DFT results

HISS predicts that Ba2GeSn (C2, No. 5) has a unit cell volume of 290.3 Å³, a number of formula units Z of 2 and a volume per atom of 36.29 Å³.

PBEsol predicts that NbO4Sc (Cmc21, No. 36) has a unit cell volume (Z = 4) of 302.3 Å³.

r2SCAN predicts that Pd6PtZn (Fm-3m, No. 225) has a cell volume (Z = 4) of 470.7 Å³.

PBEsol predicts that GeO2 (C2/m, No. 12) has a volume of the unit cell (Z = 6) of 178.1 Å³.

HSE06 predicts that CN3Nb4 (Pm, No. 6) has a unit-cell volume (8 atoms) of 93.92 Å³.

PBE gives Li2MnF6 (P-31c) a volume of the conventional unit cell of 195.2 Å³ and a number of atoms in the cell of 18.

PBEsol predicts that Ag2CuSn (P4/mmm, No. 123) has a volume of the conventional unit cell of 67.25 Å³ and a number of formula units Z of 1.

PBE predicts that Mg3Mn5O12 (P1, No. 1) has a cell volume of 198.2 Å³ and a number of formula units Z of 1.

RPBE gives beta′-ZnAg (Pm-3m) a volume of the conventional unit cell of 33.69 Å³ and a number of formula units Z of 1.

LDA gives AgBr5ClNa2Tl (P1, No. 1) a unit cell volume of 270.8 Å³ and a number of atoms in the cell of 10.

r2SCAN predicts that Ir3Sc2YZr4 (P4/mbm, No. 127) has a unit cell volume (Z = 2) of 434.0 Å³.

r2SCAN predicts that Co3Ni2 (R-3m) has a unit cell volume (hexagonal axes, Z = 3) of 159.8 Å³.